Simulation summary

r2SCAN + SOC predicts that holes in ZrCu2TeSeS [C2/m, no. 12] (remark: The undoped crystal's own electrons and holes change the coefficient by 10 μV/K or more up to 10¹⁹ per cm³ at 600 K and up to 10¹⁹ at 900 K, and the second set's often at heavier doping and lower temperature too. Those values hang on the gap, and on giving electrons and holes the same relaxation time. r2SCAN usually makes a gap too narrow. HSE06 gives these bands a gap of 0.70 eV) has a (S²σ/τ)_max at T = 300 K of 6.1 ×10¹⁰ W/(m K² s), a (S²σ/τ)_max at T = 600 K of 12 ×10¹⁰ W/(m K² s) and a (S²σ/τ)_max at T = 900 K of 16 ×10¹⁰ W/(m K² s).
r2SCAN + SOC gives holes in Nb2FePtSn2 intermetallic [I-42d, no. 122] (remark: The undoped crystal's own electrons and holes change the coefficient by 10 μV/K or more up to 10¹⁸ per cm³ at 600 K and up to 10¹⁹ at 900 K, and the second set's often at heavier doping and lower temperature too. Those values, of which some even have their sign reversed, hang on the gap, and on giving electrons and holes the same relaxation time. HSE06 gives these bands a gap of 1.08 eV) a (S²σ/τ)_max at T = 300 K of 18 ×10¹⁰ W/(m K² s), a (S²σ/τ)_max at T = 600 K of 47 ×10¹⁰ W/(m K² s) and a (S²σ/τ)_max at T = 900 K of 68 ×10¹⁰ W/(m K² s).
r2SCAN + SOC gives holes in LaF3 (lanthanum fluoride) [P63/mmc, no. 194] a (S²σ/τ)_max at T = 300 K of 13 ×10¹⁰ W/(m K² s), a (S²σ/τ)_max at T = 600 K of 34 ×10¹⁰ W/(m K² s) and a (S²σ/τ)_max at T = 900 K of 49 ×10¹⁰ W/(m K² s).
HSE06 + SOC predicts that n-type carriers in beta-quartz-type BeF2 has a (S²σ/τ)_max at T = 300 K of 3.5 ×10¹⁰ W/(m K² s), a (S²σ/τ)_max at T = 600 K of 9.6 ×10¹⁰ W/(m K² s) and a (S²σ/τ)_max at T = 900 K of 18 ×10¹⁰ W/(m K² s).
r2SCAN + SOC gives electrons in KLaPdO3 [C2/m] (remark: The undoped crystal's own electrons and holes change the coefficient by 10 μV/K or more up to 10¹⁸ per cm³ at 600 K and up to 10¹⁹ at 900 K, and the second set's often at heavier doping and lower temperature too. Those values hang on the gap, and on giving electrons and holes the same relaxation time. r2SCAN usually makes a gap too narrow. HSE06 gives these bands a gap of 2.19 eV) a (S²σ/τ)_max at T = 300 K of 18 ×10¹⁰ W/(m K² s), a (S²σ/τ)_max at T = 600 K of 43 ×10¹⁰ W/(m K² s) and a (S²σ/τ)_max at T = 900 K of 67 ×10¹⁰ W/(m K² s).
r2SCAN + SOC predicts that holes in Bi3SbSe6 [P21/m, no. 11] (remark: The undoped crystal's own electrons and holes change the coefficient by 10 μV/K or more up to 10¹⁸ per cm³ at 600 K and up to 10¹⁹ at 900 K, and the second set's often at heavier doping and lower temperature too. Those values, of which some even have their sign reversed, hang on the gap, and on giving electrons and holes the same relaxation time. r2SCAN usually makes a gap too narrow. HSE06 gives these bands a gap of 0.86 eV) has a (S²σ/τ)_max at T = 300 K of 8.4 ×10¹⁰ W/(m K² s), a (S²σ/τ)_max at T = 600 K of 14 ×10¹⁰ W/(m K² s) and a (S²σ/τ)_max at T = 900 K of 19 ×10¹⁰ W/(m K² s).
HSE06 + SOC predicts that n-type carriers in AlCu2BS4 [I-4, no. 82] has a (S²σ/τ)_max at T = 300 K of 9.1 ×10¹⁰ W/(m K² s), a (S²σ/τ)_max at T = 600 K of 26 ×10¹⁰ W/(m K² s) and a (S²σ/τ)_max at T = 900 K of 47 ×10¹⁰ W/(m K² s).
r2SCAN + SOC gives n-type carriers in Zn2MgTeO6 [C2/c, no. 15] a (S²σ/τ)_max at T = 300 K of 2.3 ×10¹⁰ W/(m K² s), a (S²σ/τ)_max at T = 600 K of 6.4 ×10¹⁰ W/(m K² s) and a (S²σ/τ)_max at T = 900 K of 11 ×10¹⁰ W/(m K² s).